DFT results

compound	space group	functional	result
HfV3N4	Pm-3m	r²SCAN	cell volume V (Z = 1) 76.16 Å³; volume per atom 9.521 Å³
InNi5La	#194	GGA-PBE	cell volume V 422.2 Å³; number of formula units Z 4
PbFeMo2O8	C2/m	r2SCAN+U	cell volume V 387.6 Å³; number of formula units Z 2
TaReP2	P-6m2	r²SCAN	cell volume V 59.20 Å³; number of atoms in the cell 4
YP2O6F	#12	r²SCAN	cell volume V (40 atoms) 541.2 Å³
Ti3Ta	#139	WC	cell volume V 136.2 Å³; number of formula units Z 2; volume per atom 17.03 Å³
Cu16B15AsSe16S16	#1	r2SCANh	cell volume V 1007 Å³; number of atoms in the cell 64
ZnAu2Mg	#119	r²SCAN	cell volume V 131.1 Å³; number of formula units Z 2
ScAg2O4	I41/a	GGA-PBEsol	cell volume V 317.5 Å³; number of formula units Z 4
LuCuO2	R-3m	HSE06	cell volume V (hexagonal axes, 12 atoms) 177.4 Å³
Zn2CdMgSe4	#156	GGA-PBE	cell volume V 207.9 Å³; number of formula units Z 1; volume per atom 25.99 Å³
In5PAs4	#160	PET-MAD-S 1.6 (machine-learned potential)	cell volume V (hexagonal axes) 835.4 Å³; number of formula units Z 3